| crystal | space group | theory | result |
|---|---|---|---|
| Ti2CoSi2 | P4/mbm, no. 127 | r2SCAN | volume of the unit cell 135.9 Å³; number of atoms in the cell 10; volume per atom 13.59 Å³ |
| RhTaO4 | Cmmm, no. 65 | PET-OMat-S (machine-learned potential) | unit-cell volume (Z = 2) 137.0 Å³ |